Computed values

## Mn₂GeSe₄ olivine
r²SCAN results
phonon entropy Sph(50 K): 35.0 J/(mol K)
phonon entropy Sph(100 K): 100.1 J/(mol K)
phonon entropy Sph(200 K): 198.8 J/(mol K)
phonon entropy Sph(298 K): 263.9 J/(mol K)
phonon entropy Sph(600 K): 382.9 J/(mol K)
phonon entropy Sph(1000 K): 471.1 J/(mol K)